Computed values

With DFT-r2SCAN, we obtain for Sc4BiSbN (Cmcm) an E_hull of 64 meV per atom, an E_coh of 4.86 eV atom⁻¹, a N(E_F) of 0.68 per eV per atom, a bare linear specific-heat coefficient γ_b of 11.20 mJ/(mol K²), a density of 6.05 g cm⁻³ and a spin-orbit-corrected formation energy per atom of -1.173 eV atom⁻¹.
With DFT-r2SCAN, we obtain for Sc2ZrPt9 (P4/mmm) an E_hull of 0.0 meV per atom, an E_coh of 6.53 eV atom⁻¹, a N(E_F) of 0.55 per eV per atom, a bare linear specific-heat coefficient γ_b of 15.5 mJ/(mol K²), a density of 16.85 g cm⁻³ and a spin-orbit-corrected formation energy per atom of -1.096 eV atom⁻¹.
Calculations on Pt2Ge3 (P63/mmc) with DFT-r2SCAN yield an E_hull of 53 meV per atom, an E_coh of 4.95 eV atom⁻¹, a N(E_F) of 0.33 per eV per atom, a bare linear specific-heat coefficient γ_b of 3.90 mJ/(mol K²), a density of 11.36 g cm⁻³ and a spin-orbit-corrected formation energy per atom of -0.339 eV atom⁻¹.
With DFT-r2SCAN, we obtain for La4NiAg (P21/m) an E_hull of 27 meV per atom, an E_coh of 4.05 eV atom⁻¹, a N(E_F) of 0.79 per eV per atom, a bare linear specific-heat coefficient γ_b of 11.22 mJ/(mol K²) and a density of 6.60 g cm⁻³.
With DFT-r2SCAN, we obtain for Zr3C (Immm) an E_hull of 95 meV per atom, an E_coh of 6.63 eV atom⁻¹, a N(E_F) of 0.79 per eV per atom, a bare linear specific-heat coefficient γ_b of 7.48 mJ/(mol K²) and a density of 6.14 g cm⁻³.
Calculations on La2Au4AlSi3 (P-4m2) with DFT-r2SCAN yield an E_hull of 10 meV per atom, an E_coh of 4.65 eV atom⁻¹, a N(E_F) of 0.31 per eV per atom, a bare linear specific-heat coefficient γ_b of 7.4 mJ/(mol K²), a density of 9.86 g cm⁻³ and a spin-orbit-corrected formation energy per atom of -0.770 eV atom⁻¹.
With DFT-r2SCAN, we obtain for Hf3AgN (Cmcm) an E_hull of 13 meV per atom, an E_coh of 6.20 eV atom⁻¹, a N(E_F) of 0.60 per eV per atom, a bare linear specific-heat coefficient γ_b of 7.10 mJ/(mol K²), a density of 12.9 g cm⁻³ and a spin-orbit-corrected formation energy per atom of -0.848 eV atom⁻¹.
Calculations on ScTiNiIr (F-43m) with DFT-r2SCAN yield an E_hull of 51 meV per atom, an E_coh of 5.84 eV atom⁻¹, a N(E_F) of 0.60 per eV per atom, a bare linear specific-heat coefficient γ_b of 5.68 mJ/(mol K²), a density of 9.39 g cm⁻³ and a spin-orbit-corrected formation energy per atom of -0.716 eV atom⁻¹.
With r2SCAN+rVV10, we obtain for Cs2Ce2ScS6 (C2/m) an E_hull of 24 meV per atom, an E_coh of 5.06 eV atom⁻¹, a N(E_F) of 0.94 per eV per atom, a bare linear specific-heat coefficient γ_b of 24.3 mJ/(mol K²) and a density of 3.81 g cm⁻³.
With DFT-r2SCAN, we obtain for Ni14GaP (P4/mmm) an E_hull of 87 meV per atom, an E_coh of 4.57 eV atom⁻¹, a N(E_F) of 1.19 per eV per atom, a bare linear specific-heat coefficient γ_b of 44.8 mJ/(mol K²) and a density of 9.01 g cm⁻³.
Calculations on Ba3CmSe7 (Imm2) with r2SCAN+rVV10 yield an E_hull of 77 meV per atom, an E_coh of 4.45 eV atom⁻¹, a N(E_F) of 0.51 per eV per atom, a bare linear specific-heat coefficient γ_b of 1.46 ×10⁻⁴ k_B/K per atom, a density of 5.87 g cm⁻³ and a M_tot of 6 μB per formula unit.
Calculations on Au7Zn3Ga (C2/m) with DFT-r2SCAN yield an E_hull of 87 meV per atom, an E_coh of 2.94 eV atom⁻¹, a N(E_F) of 0.26 per eV per atom, a bare linear specific-heat coefficient γ_b of 6.8 mJ/(mol K²), a density of 14.15 g cm⁻³ and a spin-orbit-corrected formation energy per atom of -0.096 eV atom⁻¹.
Calculations on Sr3InBi3 (Pnma) with r2SCAN+rVV10 yield an E_hull of 0.0 meV per atom, an E_coh of 3.23 eV atom⁻¹, a N(E_F) of 0.011 per eV per atom, a bare linear specific-heat coefficient γ_b of 0.21 mJ/(mol K²), a density of 6.59 g cm⁻³ and a spin-orbit-corrected formation energy per atom of -0.919 eV atom⁻¹.
Calculations on Nb2VTe2Se4 (P3m1) with r2SCAN+rVV10 yield an E_hull of 97 meV per atom, an E_coh of 4.60 eV atom⁻¹, a N(E_F) of 0.28 per eV per atom, a bare linear specific-heat coefficient γ_b of 5.94 mJ/(mol K²), a density of 6.12 g cm⁻³ and a spin-orbit-corrected formation energy per atom of -0.790 eV atom⁻¹.
With r2SCAN+rVV10, we obtain for Ba3TaAs4 (Pnma) an E_hull of 15 meV per atom, an E_coh of 4.55 eV atom⁻¹, a N(E_F) of 0.13 per eV per atom, a bare linear specific-heat coefficient γ_b of 2.48 mJ/(mol K²), a density of 5.94 g cm⁻³ and a spin-orbit-corrected formation energy per atom of -1.142 eV atom⁻¹.
Calculations on YMn5Al7 (Cm) with DFT-r2SCAN yield an E_hull of 60 meV per atom, an E_coh of 3.82 eV atom⁻¹, a N(E_F) of 0.55 per eV per atom, a bare linear specific-heat coefficient γ_b of 17.0 mJ/(mol K²) and a density of 4.52 g cm⁻³.
Calculations on Fe5Ni7 (C2/m) with DFT-r2SCAN yield an E_hull of 60 meV per atom, an E_coh of 4.71 eV atom⁻¹, a N(E_F) of 0.65 per eV per atom, a bare linear specific-heat coefficient γ_b of 18.4 mJ/(mol K²) and a density of 8.59 g cm⁻³.
With DFT-r2SCAN, we obtain for LaRhAu2 (I4/mmm) an E_hull of 87 meV per atom, an E_coh of 4.67 eV atom⁻¹, a N(E_F) of 0.20 per eV per atom, a bare linear specific-heat coefficient γ_b of 1.88 mJ/(mol K²), a density of 13.33 g cm⁻³ and a spin-orbit-corrected formation energy per atom of -0.623 eV atom⁻¹.
Calculations on NbVMn4 (F-43m) with DFT-r2SCAN yield an E_hull of 148 meV per atom, an E_coh of 3.95 eV atom⁻¹, a N(E_F) of 0.71 per eV per atom, a bare linear specific-heat coefficient γ_b of 10.08 mJ/(mol K²) and a density of 7.29 g cm⁻³.
Calculations on Rh2IrAl8 (Cm) with DFT-r2SCAN yield an E_hull of 115 meV per atom, an E_coh of 4.91 eV atom⁻¹, a N(E_F) of 0.30 per eV per atom, a bare linear specific-heat coefficient γ_b of 7.8 mJ/(mol K²), a density of 6.00 g cm⁻³ and a spin-orbit-corrected formation energy per atom of -0.656 eV atom⁻¹.
With DFT-r2SCAN, we obtain for Y7Rh3 (P63mc) an E_hull of 6 meV per atom, an E_coh of 5.12 eV atom⁻¹, a N(E_F) of 0.62 per eV per atom, a bare linear specific-heat coefficient γ_b of 14.5 mJ/(mol K²) and a density of 5.94 g cm⁻³.
Calculations on Sc8AlC4 (I4/m) with DFT-r2SCAN yield an E_hull of 97 meV per atom, an E_coh of 5.64 eV atom⁻¹, a N(E_F) of 0.58 per eV per atom, a bare linear specific-heat coefficient γ_b of 17.7 mJ/(mol K²) and a density of 3.23 g cm⁻³.
Calculations on Mn2TiTe4 (C2/m) with DFT-r2SCAN yield an E_hull of 68 meV per atom, an E_coh of 3.52 eV atom⁻¹, a N(E_F) of 0.35 per eV per atom, a bare linear specific-heat coefficient γ_b of 5.74 mJ/(mol K²), a density of 6.08 g cm⁻³ and a spin-orbit-corrected formation energy per atom of -0.626 eV atom⁻¹.
With DFT-r2SCAN, we obtain for Ti2Zn3Ga (Pmm2) an E_hull of 43 meV per atom, an E_coh of 3.09 eV atom⁻¹, a N(E_F) of 0.54 per eV per atom, a bare linear specific-heat coefficient γ_b of 7.68 mJ/(mol K²) and a density of 6.68 g cm⁻³.
Calculations on La2FeSn4 (Amm2) with DFT-r2SCAN yield an E_hull of 47 meV per atom, an E_coh of 4.23 eV atom⁻¹, a N(E_F) of 0.44 per eV per atom, a bare linear specific-heat coefficient γ_b of 7.35 mJ/(mol K²), a density of 7.08 g cm⁻³ and a spin-orbit-corrected formation energy per atom of -0.578 eV atom⁻¹.
With DFT-r2SCAN, we obtain for Ba2ZnSi3 (Fmmm) an E_hull of 0.0 meV per atom, an E_coh of 3.76 eV atom⁻¹, a N(E_F) of 0.49 per eV per atom, a bare linear specific-heat coefficient γ_b of 6.90 mJ/(mol K²) and a density of 4.55 g cm⁻³.
With r2SCAN+rVV10, we obtain for InSn3Bi (P21/m) an E_hull of 130 meV per atom, an E_coh of 3.00 eV atom⁻¹, a N(E_F) of 0.46 per eV per atom, a bare linear specific-heat coefficient γ_b of 5.50 mJ/(mol K²), a density of 7.84 g cm⁻³ and a spin-orbit-corrected formation energy per atom of 0.109 eV atom⁻¹.
Calculations on HfTi2Pd4As4 (Pm) with DFT-r2SCAN yield an E_hull of 35 meV per atom, an E_coh of 4.73 eV atom⁻¹, a N(E_F) of 0.16 per eV per atom, a bare linear specific-heat coefficient γ_b of 4.3 mJ/(mol K²), a density of 8.78 g cm⁻³ and a spin-orbit-corrected formation energy per atom of -0.764 eV atom⁻¹.
With DFT-r2SCAN, we obtain for SrCaCu4Al2 (P-6m2) an E_hull of 1 meV per atom, an E_coh of 3.60 eV atom⁻¹, a N(E_F) of 0.40 per eV per atom, a bare linear specific-heat coefficient γ_b of 7.60 mJ/(mol K²) and a density of 4.48 g cm⁻³.
Calculations on ordered Pd3Sn0.75Ge0.25 (P4/mmm) with DFT-r2SCAN yield an E_hull of 25 meV per atom, an E_coh of 4.39 eV atom⁻¹, a N(E_F) of 0.22 per eV per atom, a bare linear specific-heat coefficient γ_b of 2.12 mJ/(mol K²), a density of 11.27 g cm⁻³ and a spin-orbit-corrected formation energy per atom of -0.456 eV atom⁻¹.
With DFT-r2SCAN, we obtain for Nb5Ga4 (P63/mcm) an E_hull of 16 meV per atom, an E_coh of 5.26 eV atom⁻¹, a N(E_F) of 0.37 per eV per atom, a bare linear specific-heat coefficient γ_b of 7.83 mJ/(mol K²) and a density of 8.28 g cm⁻³.
With DFT-r2SCAN, we obtain for Ba2Pd5P4 (Fmmm) an E_hull of 63 meV per atom, an E_coh of 4.27 eV atom⁻¹, a N(E_F) of 0.39 per eV per atom, a bare linear specific-heat coefficient γ_b of 10.0 mJ/(mol K²) and a density of 7.03 g cm⁻³.